Computed values

With PBEsol, we obtain for a neutral O vacancy in Mg2BiO4 [I41/amd] (28-atom cell) an average DOS within approximately ±0.4 eV of the Fermi level of 0.200 states/eV per atom. Calculations on Rb2Cr2O7 [P21/c] with r2SCAN yield a Bader partial charge averaged over Rb sites of 0.91 e, a Bader partial charge averaged over Cr sites of 2.17 e and a Bader partial charge averaged over O sites of -0.88 e. Calculations on RbCrI$_3$ [C2/c] with r2SCAN+U+rVV10 yield an electric field gradient V$_{zz}$ at Rb of -1.82 ×10²¹ V/m², an EFG asymmetry parameter η at the Rb site of 0.88, a magnitude of e²qQ/h at the Rb site of 5.88 MHz and a max. NQR freq. (Rb) of 3.30 MHz. Calculations on h-lutetium manganite [P6$_3$cm] with BEEF-vdW yield an elastic tensor component C$_{33}$ of 311 GPa, an elastic tensor component C$_{44}$ of 93.2 GPa and an elastic tensor component C$_{66}$ of 54.8 GPa. Calculations on Ga$_4$CO$_4$ [Cmc2$_1$] with r2SCAN yield a formation energy of -1.5 eV/atom. Calculations on the (201) surface of Sr2ZrTe4 [Pbam] (ending in Sr over Te, from the bulk band edges) with HSE06 yield a CBM depth below vacuum of 3.5 eV. Calculations on Sc$_6$RhCu$_5$ [Cmmm] with r2SCAN yield an imaginary part of the interband dielectric function at 0.5 eV of 78, an imaginary part of the interband dielectric function at 0.75 eV of 27, an imaginary part of the interband dielectric function at 1 eV of 14, an imaginary part of the interband dielectric function at 1.25 eV of 11, an imaginary part of the interband dielectric function at 1.5 eV of 9.2 and an imaginary part of the interband dielectric function at 2 eV of 6.9. With r2SCAN+rVV10, we obtain for a disordered solid solution of La$_{0.25}$Y$_{0.75}$AgSb$_2$ [P4/nmm] a formation energy of -0.8 eV/atom. With r2SCAN, we obtain for BaCdZn$_2$F$_8$ [P$\bar{1}$] a hull distance of 83 meV per atom, an energy of cohesion of 3.99 eV/atom and a density of 5.01 g/cm^3. With r2SCAN, we obtain for Ni5Pd4 [I4/mmm] a N(E$_F$) of 1.12 per eV per atom. With r2SCAN with spin–orbit coupling, we obtain for Ni$_9$Ga$_2$Sn [P4/mmm] a magnetic polarization J (spin only) of 0.18 T. Calculations on CaYAu$_2$ [P4/mmm] with r2SCAN yield a formation energy of -0.9 eV/atom. Calculations on Rb3NaRu2O8 [P-3m1] with r2SCAN yield a θ$_{CW}$ of -30 K. With PET-OMAD-S (machine-learned potential), we obtain for MgZn$_5$Se$_6$ [P3m1] a mean atomic volume of 23 Å3/atom. Calculations on Ti$_2$Mn$_2$FeAl [Cmcm] (double counting: fixed, bands: pbesol, kelvin: 600) with PBEsol+DMFT at 600 K with a fixed double counting, paramagnetic yield a paramagnetic DMFT band gap of 0.0 eV, a DMFT mass enhancement 1/Z of 2.48, a linear specific-heat coefficient γ (DMFT, per f.u.) of 57.5 mJ/(mol K²), a largest dynamically screened local magnetic moment along a single axis in the paramagnetic phase (DMFT) of 1.39 μ_B and a highest DMFT-calculated instantaneous local moment along the quantization axis of 2.46 μ_B. With r2SCAN, we obtain for double perovskite Pb$_2$MgTeO$_6$ [R$\bar{3}$] a number of 6s electrons per lead atom in filled states of 1.9, a lead 6s band centre (filled states only, valence band top at zero) of -5.42 eV, a number of 6p electrons per lead atom in filled states of 0.9, a lead 6p band centre (filled states only, valence band top at zero) of -3.09 eV, a number of 5s electrons per tellurium atom in filled states of 0.7 and a tellurium 5s band centre (filled states only, valence band top at zero) of -9.52 eV.